First-principles data

According to HSEsol, K7AgCa8Bi8Cl48 in P-3 has a volume of the conventional unit cell of 2238 Å³ and a number of formula units Z of 1.

At the HSE06 level, C2Sc in P6/mmm shows a unit cell volume of 24.68 Å³ and a number of atoms in the cell of 3.

According to PBE, C3GeSi4 in Cm has a cell volume of 205.3 Å³ and a number of formula units Z of 2.

At the LDA level, AlO6Sr2Ti in Fm-3m shows a unit cell volume of 440.1 Å³ and a number of atoms in the cell of 40.